crystal  space group  theory  result
ThIrBC  P4/nmm  r2SCAN  interband ε_2 at 0.5 eV 8.0; interband ε_2 at 0.75 eV 20; interband ε_2 at 1 eV 21; interband ε_2 at 1.25 eV 21; interband ε_2 at 1.5 eV 18; interband ε_2 at 2 eV 17
TmRu₄B₄  I4₁/acd  r2SCAN  interband ε_2 at 3 eV 18; interband ε_2 at 5 eV 8.5